DFT results

A Re-for-Ta substitution in cubic double perovskite strontium aluminum tantalate (1 out of 4) was studied in mTASK, where its calculated largest spacing between adjacent energy levels near the Fermi level equals 1.932 eV and its calculated electronic gap between occupied and empty levels equals 0.000 eV.
Measurements on undoped GaAs (sphalerite, F-43m) find a band gap of 1.42 eV (298 K). A Hf-for-Ga substitution in wurtzite gallium arsenide (4.17% Hf substitution) was studied in DFT (PBEsol), where its calculated largest spacing between adjacent energy levels near the Fermi level equals 0.582 eV and its calculated electronic gap between occupied and empty levels equals 0.000 eV.
A neutral Al vacancy (site 4 of 4) in Al$_{4}$GaIn$_{2}$P$_{7}$ (Cm) (supercell of 28 atoms) was studied in DFT (LDA), where its calculated largest spacing between adjacent energy levels near the Fermi level equals 1.203 eV and its calculated electronic gap between occupied and empty levels equals 0.000 eV.
Within hybrid DFT (HSE06), Ga$_{5}$InP$_{6}$ (Pm) is found to have a calculated largest spacing between adjacent energy levels near the Fermi level of 2.196 eV and a calculated electronic gap between occupied and empty levels of 2.196 eV.
Within r2SCAN0, a Zn-for-Al substitution (4-fold site) in Al$_{2}$CaSiO$_{6}$ (Cc) (1 out of 8) is found to have a calculated largest spacing between adjacent energy levels near the Fermi level of 4.018 eV, a calculated electronic gap between occupied and empty levels of 3.290 eV, a net μ$_{spin}$ per cell of 1 Bohr magnetons and a maximum local spin moment of 0.770 Bohr magnetons.
Within PBE0, a Hg-for-Cd substitution in SnCd$_{2}$Br$_{6}$ (C2/m) (1 out of 8) is found to have a calculated largest spacing between adjacent energy levels near the Fermi level of 3.247 eV and a calculated electronic gap between occupied and empty levels of 3.247 eV.
Within r2SCAN+rVV10, a Ga-for-Hg substitution (2-fold site) in Hg$_{2}$OCl (P$\bar{1}$) (1 out of 16) is found to have a calculated largest spacing between adjacent energy levels near the Fermi level of 1.815 eV and a calculated electronic gap between occupied and empty levels of 0.000 eV.
A neutral O vacancy (site 1 of 4) in Hf2TiN2O3 (Amm2) (48-atom cell) was studied in DFT (PBEsol), where its calculated largest spacing between adjacent energy levels near the Fermi level equals 1.056 eV and its calculated electronic gap between occupied and empty levels equals 0.711 eV.
A B-for-Si substitution in CdSiPAs (I2$_{1}$2$_{1}$2$_{1}$) (1 out of 10) was studied in DFT (LDA), where its calculated largest spacing between adjacent energy levels near the Fermi level equals 1.032 eV and its calculated electronic gap between occupied and empty levels equals 0.000 eV.
Within hybrid DFT (HSE06), a neutral Se vacancy (site 2 of 7) in MoW$_{3}$SSe$_{7}$ (Pm) (supercell of 24 atoms) is found to have a calculated largest spacing between adjacent energy levels near the Fermi level of 0.728 eV and a calculated electronic gap between occupied and empty levels of 0.728 eV.
Rb2PtAs2 (C2/c) was studied in hybrid DFT (HSE06), where its calculated largest spacing between adjacent energy levels near the Fermi level equals 1.407 eV and its calculated electronic gap between occupied and empty levels equals 1.407 eV.
Within hybrid DFT (HSE06), a Pd-for-Y substitution in Y$_{2}$C$_{3}$N$_{6}$ (P$\bar{1}$) (1 out of 6) (remark: doubtful: a hybrid seldom loses a moment, so this one has probably kept a false state from its start) is found to have a calculated largest spacing between adjacent energy levels near the Fermi level of 1.623 eV, a calculated electronic gap between occupied and empty levels of 0.000 eV, a net μ$_{spin}$ per cell of 0.000 Bohr magnetons and a maximum local spin moment of 0.000 Bohr magnetons.
Within DFT (PBEsol), a neutral Ag vacancy in CsAgO (I4/mmm) (36-atom cell) is found to have a calculated largest spacing between adjacent energy levels near the Fermi level of 1.544 eV and a calculated electronic gap between occupied and empty levels of 0.081 eV.
Al$_{2}$Ga$_{2}$P$_{3}$Sb (Amm2) was studied in hybrid DFT (HSE06), where its calculated largest spacing between adjacent energy levels near the Fermi level equals 0.891 eV and its calculated electronic gap between occupied and empty levels equals 0.891 eV.
Within hybrid DFT (HSE06), a neutral Mo-on-Cu antisite defect in MoCu$_{2}$Te$_{4}$ (I$\bar{4}$) (supercell of 35 atoms) is found to have a calculated largest spacing between adjacent energy levels near the Fermi level of 0.744 eV, a calculated electronic gap between occupied and empty levels of 0.744 eV, a net μ$_{spin}$ per cell of 1 Bohr magnetons and a maximum local spin moment of 0.800 Bohr magnetons.
A Pb-for-Mn substitution in NiMnAc$_{2}$O$_{6}$ (C2/m) (1 out of 4) was studied in DD-RSH-CAM, where its calculated largest spacing between adjacent energy levels near the Fermi level equals 2.473 eV, its calculated electronic gap between occupied and empty levels equals 2.473 eV, its net μ$_{spin}$ per cell equals 17 Bohr magnetons and its maximum local spin moment equals 3.137 Bohr magnetons.